Within r²SCAN+rVV10, the (100) MgBeH4 surface (I41/amd) is found to have a surface energy per unit area of 0.48 J/m².

Within hybrid DFT (HSE06), Y2O2(O2) (C2/m) is found to have a calculated smallest valence-to-conduction band separation at the same k-point of 5.91 eV and a bandgap calculated with spin–orbit coupling (SOC) of 5.74 eV.

Within DFT (PBEsol), RbCuCaS2 (Cmme) (remark: doubtful) is found to have a conduction-band effective mass of 0.83 m0.

Within r²SCAN+U shifted to the HSE06 gap, KNiPO4·H2O (Pmn21) is found to have a RI at 589 nm (along a) of 1.64, a nb(589 nm) of 1.64 and an index of refraction for c-polarized light (589 nm) of 1.66.

Within r²SCAN+SOC, Nb6MnSn (Pm-3) is found to have a spin contribution to the magnetization of 0.09 T.

Within DFT (r2SCAN), Hf6SnBi (Pm-3) is found to have a mean net atomic charge of Hf from Bader analysis of 0.50 e, a mean net atomic charge of Sn from Bader analysis of -1.56 e and a mean net atomic charge of Bi from Bader analysis of -1.47 e.

Within r²SCAN+rVV10, C20H39N5O7 (P1) is found to have an electron density-of-states effective mass of 12 m0, an effective DOS Nc (T = 300 K) of 9.8e+20 per cm³, an E_CB2 − E_CB1 of 0.10 eV, an effective mass of a hole (m*h) of 12 m0, a valence band DOS mass of 6.9 m0 and a NV (300 K) of 4.5e+20 per cm³.

Within DFT (PBEsol), Ta2W3Mo2 (R-3m) is found to have a resistivity ρ at 300 K of 5.1 μΩ·cm.